DFT results

triclinic bismuth chromite (P-1, No. 2); r2SCAN+U; total magnetic moment per formula unit: 0.00 μB
rhombohedral VMoF6 (R-3, No. 148); HSE06 hybrid DFT; magnetic moment: 5.00 μB per formula unit